Calculated properties

* Co4Pt5 (space group I4/mmm), dilute Fe solute: r2SCAN meta-GGA (remark: it replaces Co) heat of solution at saturation 0.13 eV, change of volume 2.3 Å³ per solute atom, solute moment 3.3 μB
* aluminum diboride (space group P6/mmm, #191), dilute oxygen substituting for boron (O_{B}): r2SCAN meta-GGA heat of solution at saturation 5.82 eV, change of volume 4.6 Å³ per solute atom, strongest binding with a neighbouring vacancy 2.41 eV